K$_5$GaO$_4$ (Pmmn) by r2SCAN -> conventional cell volume (20 atoms) 389.6 Å³, volume per atom 19.48 Å³
Sc$_3$Ru$_2$Pt (P4/mmm) by r2SCAN -> conventional cell volume 100.6 Å³, number of formula units Z 1, volume per atom 16.77 Å³
AgCuReCl6 (R3) by r²SCAN+rVV10 -> conventional cell volume (hexagonal axes) 598.6 Å³, number of atoms in the cell 27
TaVCN (P-3m1) by HSE06 -> conventional cell volume 79.92 Å³, number of atoms in the cell 8, volume per atom 9.990 Å³
MgCr$_2$O$_7$ (R$\bar{3}$m) by r2SCAN -> conventional cell volume (hexagonal axes, 30 atoms) 549.9 Å³
alpha-Zn3P2 (P42/nmc) by PBE -> conventional cell volume (Z = 8) 751.4 Å³, volume per atom 18.78 Å³
Ti$_2$Mo$_2$Ge$_3$Si$_5$ (Amm2) by MACE-MPA-0 (machine-learned potential) -> conventional cell volume 341.8 Å³, number of formula units Z 2, volume per atom 14.24 Å³
CrTe2 (Fd-3m) by PBE -> conventional cell volume 1298 Å³, number of formula units Z 16
TaNbCo$_3$Cu (R3m) by r2SCAN -> conventional cell volume (hexagonal axes, Z = 3) 227.2 Å³
Au2ZnSnO4 (P-3m1) by PBEsol -> conventional cell volume (Z = 1) 111.0 Å³, volume per atom 13.87 Å³
MgZrCo (Cmcm) by HSE06 -> conventional cell volume (Z = 4) 220.9 Å³
Rb$_6$NbI$_{12}$ (R$\bar{3}$) by r²SCAN+rVV10 -> conventional cell volume (hexagonal axes, Z = 3) 3087 Å³, volume per atom 54.15 Å³